According to r2SCAN meta-GGA, 9R perovskite barium metasilicate (BaSiO3) has a vibrational entropy at 50 K of 5.5 J/(mol K), a vibrational entropy at 100 K of 21.0 J/(mol K), a vibrational entropy at 200 K of 56.5 J/(mol K), a vibrational entropy at 298 K of 88.5 J/(mol K), a vibrational entropy at 600 K of 161.0 J/(mol K) and a vibrational entropy at 1000 K of 221.0 J/(mol K). Experimentally, BaSiO3 (P212121) has a standard entropy of 109.6 J/(mol K) (298 K).